Simulation summary

Crystal; Symmetry; System; Functional; Result
W2Be2C3; #194; temperature: 300; Boltzmann equation in PET-MAD, on a structure that the potential relaxed and DFT didn't; "mode-averaged relative phonon linewidth ⟨Γ/ω⟩ (MLFF + BTE, 300 K) 0.34 %; κC/(κP + κC) at 300 K (phonon BTE, ML potential) 0.16 %; four-phonon scattering rate normalized to the total rate for heat-carrying phonons at 300 K (BTE with MLP force constants) 3.2 %; mean free path above which phonons carry half of the heat at 300 K (Boltzmann transport, machine-learned potential) 187.1 nm"
NaMgI3; R3c; temperature: 300; Boltzmann equation in PET-MAD, on a structure that the potential relaxed and DFT didn't; mode-averaged relative phonon linewidth ⟨Γ/ω⟩ (MLFF + BTE, 300 K) 10.40 %